Computed values

PdS2 (C2/c) / r²SCAN+rVV10 / magnetic moment: 0.00 μB/formula unit